DFT results

BaCuScSe₃ in Cmcm, #63 by r2SCAN -> energy cost of selenium loss to the elemental solid 1.17 eV per Se atom, first-stage gravimetric selenium release capacity 8.2 %